{"compound": "Au3Dy3Sb4", "space_group": "I-43d", "system": "evaluated at temperature T = 300 K", "method": "r2SCAN", "lattice thermal conductivity [W/(m K)]": 1.3, "isotopically pure lattice thermal conductivity [W/(m K)]": 1.3, "lattice thermal conductivity in 100 nm grains [W/(m K)]": 0.84, "lattice thermal diffusivity [mm²/s]": 0.75, "isochoric heat capacity [MJ/(m³ K)]": 1.68, "heat capacity weighted anharmonic linewidth percent of frequency": 1.6}
{"compound": "Pb3Li14K2O14", "space_group": "Immm", "system": "evaluated at temperature T = 300 K", "method": "r2SCAN", "lattice thermal conductivity (a) [W/(m K)]": 2.2, "lattice thermal conductivity (b) [W/(m K)]": 1.9, "lattice thermal conductivity (c) [W/(m K)]": 2.2}
{"compound": "GaO", "space_group": "Imm2", "system": "evaluated at temperature T = 600 K", "method": "r2SCAN", "lattice thermal conductivity (a) [W/(m K)]": 18, "lattice thermal conductivity (b) [W/(m K)]": 9.9, "lattice thermal conductivity (c) [W/(m K)]": 14}
{"compound": "Be2SiO4", "space_group": "R-3", "system": "evaluated at temperature T = 300 K", "method": "r2SCAN", "lattice thermal conductivity (a) [W/(m K)]": 50, "lattice thermal conductivity (b) [W/(m K)]": 50, "lattice thermal conductivity (c) [W/(m K)]": 81}